Formula & Space group & System & Theory & Remark & Result \\
\hline
Sc4S4TeSe & C2/m & - & rev-vdW-DF2 & - & average volume per atom 23.4 Å³/atom \\
tetragonal Be4Te3Se & I-42m, #121 & - & r2SCAN+rVV10 & - & calculated density 4.92 g cm⁻³; decomposition energy (negative if stable) 22 meV per atom; energy of cohesion 3.78 eV per atom \\
monoclinic AlAuTe2 & Cc, #9 & - & r2SCAN+rVV10 & - & mh* (4° from a) 0.17 mₑ; b-axis hole mass mh,b 0.50 mₑ; hole effective mass at 4 degrees from the direction perpendicular to the ab plane 1.6 mₑ \\
orthorhombic N2H9InP2O8 & Fdd2, #43 & - & r2SCAN meta-GGA & has imaginary modes; without LO-TO splitting & highest optical phonon frequency at Γ 3343 1/cm \\
orthorhombic CrMoSi & Pnma, #62 & - & r2SCAN meta-GGA & - & bulk elastic modulus 188 GPa \\
Au2SnF8 & P-1 & - & r2SCAN+rVV10 & - & isochoric specific heat capacity (298 K) 0.346 J/g·K \\
BaSr2S3 & P-3m1 & - & r2SCAN+rVV10 & - & Sr–S nearest-neighbor distance 3.03 Å; Ba–S nearest-neighbor distance 3.15 Å \\
monolayer GeS on NiTe2 & - & - & r2SCAN+rVV10 & - & work of adhesion W_adh for rigid separation 0.360 J/m^2; vertical distance between the monolayer and the surface 3.19 Å; WF of the contact 4.65 eV; change in vacuum level upon adsorption of the 2D material -0.0840 eV \\
tetragonal Zn4Au3PdBa2 & P-4m2, #115 & - & r2SCAN meta-GGA & - & N(EF) with SOC 0.46 per eV per atom \\
tetragonal In2SeS2 & I41md, #109 & - & r2SCAN+rVV10 and r2SCAN & - & αe 0.981; conduction-band polaron binding energy 25 meV; polaron effective mass m*p (electron) 0.32 mₑ; average LO phonon energy 26 meV \\
film of Bi2SiO5(100) (Cmc21) on PtP2(110) (Pa-3) & - & - & r2SCAN+rVV10 & - & ideal work of separation 1.91 J/m^2; shortest film–substrate distance 1.54 Å \\
F-43m GaAs(110) on Fm-3m HfO2(110) & - & - & r2SCAN+rVV10 & - & ideal work of separation 0.773 J/m^2; shortest film–substrate distance 1.85 Å; dipole potential step across the interface 1.80 eV \\
Tc2CoRu & Pmmn & - & r2SCAN meta-GGA & - & average volume per atom 12.9 Å³/atom \\
Cs2YbCl4 & I4/mmm & electrons & r2SCAN + SOC & The undoped crystal's own electrons and holes change the coefficient by 10 μV/K or more up to 10¹⁹ per cm³ at 600 K and up to 10²⁰ at 900 K, and the second set's often at heavier doping and lower temperature too. Those values hang on the gap, and on giving electrons and holes the same relaxation time. r2SCAN usually makes a gap too narrow & maximum power factor divided by relaxation time at 300 K 4.6 ×10¹⁰ W/(m K² s); maximum power factor divided by relaxation time at 600 K 14 ×10¹⁰ W/(m K² s); maximum power factor divided by relaxation time at 900 K 25 ×10¹⁰ W/(m K² s) \\
triclinic Dy2CoS2O14Te2 & P-1, #2 & at 300 K & r2SCAN+U & - & phonon frequency at 50% of cumulative κ_lat (grain size 100 nm) 47 1/cm \\
tetragonal copper indium telluride & I-42d, #122 & -1.5% biaxial strain in the (110) plane & r2SCAN meta-GGA & - & lowest zone-centre optic mode frequency (negative when imaginary) 49.53 1/cm \\